## LaY2Sc2 in P4/mbm
r²SCAN results
energy above the convex hull: 108 meV atom⁻¹
cohesion energy: 3.94 eV/atom
theoretical density: 4.28 g/cm3

## Sr$_4$SnI$_4$ in C2/m
r²SCAN+rVV10 results
energy above the convex hull: 0.0 meV atom⁻¹
cohesion energy: 3.45 eV/atom
theoretical density: 4.27 g/cm3
ΔE$_f$ with SOC: -1.547 eV/atom

## SeBrCl$_3$ in Cc
r²SCAN+rVV10 results
energy above the convex hull: 23 meV atom⁻¹
cohesion energy: 2.03 eV/atom
theoretical density: 3.23 g/cm3

## LiAg$_2$GaF$_6$ in P2$_1$/c
r²SCAN results
energy above the convex hull: 0.0 meV atom⁻¹
cohesion energy: 3.85 eV/atom
theoretical density: 5.81 g/cm3

## C$_{32}$H$_{28}$Cl$_4$CuN$_6$O$_2$ in P$\bar{1}$
r²SCAN+rVV10 results
energy above the convex hull: 300 meV atom⁻¹
cohesion energy: 4.95 eV/atom
theoretical density: 1.59 g/cm3

## Al$_3$BC$_3$ in P6$_3$cm
r²SCAN results
energy above the convex hull: 0.0 meV atom⁻¹
cohesion energy: 5.91 eV/atom
theoretical density: 2.66 g/cm3
observed: Al3BC3 (phase not stated): density 2.58 g/cm³ (ceramic)

## K2NiF4-type Sr$_2$CoO$_4$
r²SCAN results
energy above the convex hull: 18 meV atom⁻¹
cohesion energy: 5.11 eV/atom
theoretical density: 5.54 g/cm3

## C$_{13}$H$_{19}$ClO$_3$ in P$\bar{1}$
r²SCAN+rVV10 results
energy above the convex hull: 137 meV atom⁻¹
cohesion energy: 4.58 eV/atom
theoretical density: 1.47 g/cm3

## Mg$_2$V$_2$O$_7$ in C2/c
r²SCAN results
energy above the convex hull: 9 meV atom⁻¹
cohesion energy: 5.74 eV/atom
theoretical density: 2.98 g/cm3
observed: Mg2V2O7 (phase not stated): density 3.1 g/cm³ (298 K)

## ZnF$_2$·4H$_2$O in Pca2$_1$
r²SCAN+rVV10 results
energy above the convex hull: 0.0 meV atom⁻¹
cohesion energy: 3.63 eV/atom
theoretical density: 2.42 g/cm3
observed: density 2.309 g/cm³

## Cu$_3$TaS$_4$ in Pmn2$_1$
r²SCAN results
energy above the convex hull: 64 meV atom⁻¹
cohesion energy: 4.59 eV/atom
theoretical density: 5.53 g/cm3
ΔE$_f$ with SOC: -0.656 eV/atom

## RbTl2PaTe4 in P2/m
r²SCAN+rVV10 results
energy above the convex hull: 50 meV atom⁻¹
cohesion energy: 3.58 eV/atom
theoretical density: 6.76 g/cm3
ΔE$_f$ with SOC: -0.760 eV/atom

## Cu$_2$CoCrO$_4$ in P$\bar{3}$m1
r²SCAN+U results
energy above the convex hull: 17 meV atom⁻¹
theoretical density: 6.07 g/cm3

## Fr$_2$TlAlCl$_6$ in Fm$\bar{3}$m
r²SCAN+rVV10 results
energy above the convex hull: 9 meV atom⁻¹
theoretical density: 4.81 g/cm3
ΔE$_f$ with SOC: -1.942 eV/atom

## Rb$_3$K$_3$CdBr$_8$ in R$\bar{3}$m
r²SCAN+rVV10 results
energy above the convex hull: 32 meV atom⁻¹
cohesion energy: 3.01 eV/atom
theoretical density: 3.23 g/cm3

## VMoO$_5$ in P$\bar{1}$
r²SCAN+U results
energy above the convex hull: 33 meV atom⁻¹
theoretical density: 3.37 g/cm3

## beta-LaS$_2$
r²SCAN results
energy above the convex hull: 0.0 meV atom⁻¹
cohesion energy: 5.43 eV/atom
theoretical density: 4.82 g/cm3
observed: LaS2 (cubic): density 4.9 g/cm³ (theoretical density); LaS2 (phase not stated): cohesive energy 377.81 kcal/mol

## NaTm(SO4)2 in P21/m
r²SCAN results
remark: 4f levels left out
energy above the convex hull: 0.0 meV atom⁻¹
theoretical density: 4.28 g/cm3

## RbTbZnTe$_3$ in Cmcm
r²SCAN+rVV10 results
remark: 4f levels left out
energy above the convex hull: 0.0 meV atom⁻¹
theoretical density: 5.66 g/cm3
ΔE$_f$ with SOC: -1.272 eV/atom

## NaTl2Al3F12 in R-3m
r²SCAN results
energy above the convex hull: 0.0 meV atom⁻¹
cohesion energy: 4.86 eV/atom
theoretical density: 4.96 g/cm3
ΔE$_f$ with SOC: -3.365 eV/atom

## LuO(NO$_3$) in Aem2
r²SCAN+rVV10 results
energy above the convex hull: 36 meV atom⁻¹
cohesion energy: 5.28 eV/atom
theoretical density: 6.05 g/cm3

## CsLiCaCl$_4$ in P2$_1$/m
r²SCAN+rVV10 results
energy above the convex hull: 60 meV atom⁻¹
cohesion energy: 3.88 eV/atom
theoretical density: 2.81 g/cm3

## TlAg$_2$AsS$_4$ in I222
r²SCAN results
energy above the convex hull: 0.0 meV atom⁻¹
cohesion energy: 3.05 eV/atom
theoretical density: 5.42 g/cm3
ΔE$_f$ with SOC: -0.211 eV/atom

## BaBiO$_2$Cl in Cmcm
r²SCAN results
energy above the convex hull: 0.0 meV atom⁻¹
cohesion energy: 4.50 eV/atom
theoretical density: 6.22 g/cm3
ΔE$_f$ with SOC: -2.162 eV/atom

## RbBiAuCl6 in C2
r²SCAN+rVV10 results
energy above the convex hull: 98 meV atom⁻¹
cohesion energy: 2.83 eV/atom
theoretical density: 4.03 g/cm3
ΔE$_f$ with SOC: -1.112 eV/atom

## gaudefroyite (Ca$_4$Mn$_3$O$_3$(BO$_3$)$_3$(CO$_3$))
r²SCAN+U results
energy above the convex hull: 0.0 meV atom⁻¹
theoretical density: 3.52 g/cm3
observed: density 3.44 g/cm³ (gaudefroyite)

## CsCaI2Br in P4/mmm
r²SCAN+rVV10 results
energy above the convex hull: 22 meV atom⁻¹
cohesion energy: 3.44 eV/atom
theoretical density: 3.97 g/cm3
ΔE$_f$ with SOC: -1.956 eV/atom
observed: CsCaI2Br (phase not stated): density 3.9 g/cm³ (single crystal, Eu-doped)

## AgTeO$_3$ in P2$_1$/m
r²SCAN results
energy above the convex hull: 0.0 meV atom⁻¹
cohesion energy: 3.53 eV/atom
theoretical density: 6.81 g/cm3
ΔE$_f$ with SOC: -0.785 eV/atom

## CaYAgSe3 in P21/m
r²SCAN results
energy above the convex hull: 39 meV atom⁻¹
cohesion energy: 4.47 eV/atom
theoretical density: 5.25 g/cm3

## Sn$_2$GeF$_6$ in P$\bar{1}$
r²SCAN results
energy above the convex hull: 34 meV atom⁻¹
cohesion energy: 4.07 eV/atom
theoretical density: 4.41 g/cm3
ΔE$_f$ with SOC: -2.322 eV/atom

## antifluorite Mg$_2$Ge in Fm$\bar{3}$m
r²SCAN results
energy above the convex hull: 0.0 meV atom⁻¹
cohesion energy: 2.79 eV/atom
theoretical density: 3.12 g/cm3
observed: density 3.09 g/cm³ (cubic)

## MnScInTe$_3$ in Pnma
r²SCAN+rVV10 results
energy above the convex hull: 39 meV atom⁻¹
cohesion energy: 3.80 eV/atom
theoretical density: 5.51 g/cm3
ΔE$_f$ with SOC: -0.818 eV/atom